Calculations on CS2 (P42/mnm) with r²SCAN+D3(BJ) yield a unit cell volume (6 atoms) of 161.5 Å³.
With hybrid DFT (HSE06), we obtain for BiScO₃ (bismuth scandium oxide) (Pna2₁, #33) a conventional cell volume of 270.0 Å³, a number of atoms in the cell of 20 and a volume per atom of 13.50 Å³.
With hybrid DFT (HSE06), we obtain for CuPtPS₂ (Cmc2₁, #36) a unit cell volume of 330.9 Å³ and a number of atoms in the cell of 20.
Calculations on Ta₄Te₅S₃ (Pm, #6) with rev-vdW-DF2 yield a cell volume (12 atoms) of 288.4 Å³.
With r²SCAN+U+rVV10, we obtain for C₁₀H₁₄MnO₁₂ (C2/c, #15) a cell volume (148 atoms) of 1332 Å³.
With PET-MAD-S 1.6 (machine-learned potential), we obtain for Sr₅Se₄Te (I4/m, #87) a volume of the unit cell of 642.2 Å³ and a number of formula units Z of 2.
With DFT (r2SCAN), we obtain for Ac₂O₃ (actinium sesquioxide) (P3̄m1, #164) a cell volume (Z = 1) of 91.70 Å³.
With Stillinger-Weber (force field), we obtain for Hg2Zn2SeSTe2 (Pmm2) a unit cell volume of 435.6 Å³ and a number of formula units Z of 2.
Calculations on NbHfPbBaO₆ (P4/nmm, #129) with DFT (r2SCAN) yield a unit-cell volume (20 atoms) of 277.8 Å³ and a volume per atom of 13.89 Å³.
With DFT (r2SCAN), we obtain for intermetallic BaWCu₂ (P3̄m1, #164) a unit-cell volume (Z = 20) of 1902 Å³.
With DFT (r2SCAN), we obtain for the lanthanum oxide LaO₂ (I4/mmm, #139) a cell volume (Z = 2) of 81.87 Å³.
Calculations on the indium gallium aluminum phosphide InGa₂AlP₄ (Pmm2, #25) with DFT (PBEsol) yield a unit cell volume of 171.4 Å³, a number of atoms in the cell of 8 and a volume per atom of 21.43 Å³.
Calculations on ZrN (zirconium(III) nitride) (P6̄2m, #189) with DFT (PBEsol) yield a cell volume of 77.29 Å³ and a number of formula units Z of 3.
Calculations on zinc-blende ZnSe (F4̄3m, #216) with DFT (PBEsol) yield a cell volume (Z = 4) of 179.6 Å³.
Calculations on CsCl-type FeCo with EAM (force field) yield a volume of the conventional unit cell (2 atoms) of 22.75 Å³.
Calculations on Y2PtSe4 (P21/c) with r²SCAN+rVV10 yield a unit cell volume of 684.9 Å³, a number of atoms in the cell of 28 and a volume per atom of 24.46 Å³.
Calculations on Hf₂Se₃S (Cm, #8) with PBE+D3(BJ) yield a unit cell volume of 283.0 Å³ and a number of formula units Z of 2.
With DFT (r2SCAN), we obtain for intermetallic Hf₂MnIr (P4/mmm, #123) a unit cell volume of 65.52 Å³ and a number of formula units Z of 1.
Calculations on the erbium indium oxide Er₃InO (Pm3̄m, #221) with MACE-MPA-0 (machine-learned potential) yield a cell volume V (Z = 1) of 109.0 Å³.
With DFT (r2SCAN), we obtain for full-Heusler AlMnCo₂ a unit cell volume of 181.4 Å³ and a number of formula units Z of 4.
Calculations on the bismuth gallium oxide BiGaO₂ (P1̄, #2) with r²SCAN+rVV10 yield a unit cell volume of 800.2 Å³ and a number of atoms in the cell of 48.
With DFT (PBE), we obtain for C (carbon) (R3̄, #148) a conventional cell volume (hexagonal axes, 24 atoms) of 135.1 Å³.
Calculations on Mn₂Li₃GeP (P4mm, #99) with DFT (PBE) yield a volume of the unit cell of 103.3 Å³ and a number of atoms in the cell of 7.
With DFT (PBEsol), we obtain for the cesium magnesium zinc antimonide CsMgZn₃Sb₃ (Pmm2, #25) a volume of the unit cell (Z = 1) of 222.5 Å³.
Calculations on KNi2Se2 (I4/mmm) with DFT (PBEsol) yield a conventional cell volume (10 atoms) of 192.4 Å³ and a volume per atom of 19.24 Å³.
Calculations on GaAlSb2 (P3m1) with DFT (PBEsol) yield a unit cell volume (4 atoms) of 115.4 Å³ and a volume per atom of 28.85 Å³.
With DFT (r2SCAN), we obtain for intermetallic Mn₂RhIr (Cmmm, #65) a unit cell volume (8 atoms) of 108.6 Å³.
Calculations on rock-salt lead monotelluride (Fm3̄m, #225) with MACE-MPA-0 (machine-learned potential) yield a unit cell volume of 283.0 Å³ and a number of formula units Z of 4.
With SevenNet-0+D3(BJ) (machine-learned potential), we obtain for rhombohedral perovskite potassium metaniobate a cell volume (hexagonal axes) of 200.2 Å³ and a number of atoms in the cell of 15.
With DFT (r2SCAN), we obtain for NaTl2YF6 (C2/m) a volume of the unit cell (Z = 2) of 341.8 Å³ and a volume per atom of 17.09 Å³.
With DFT (r2SCAN), we obtain for the tantalum niobium germanide TaNb₂Ge₂ (P4/mbm, #127) a unit-cell volume of 166.1 Å³, a number of atoms in the cell of 10 and a volume per atom of 16.61 Å³.
With DFT (r2SCAN), we obtain for TiZrSiGe (Pmmm, #47) a volume of the conventional unit cell of 68.48 Å³ and a number of formula units Z of 1.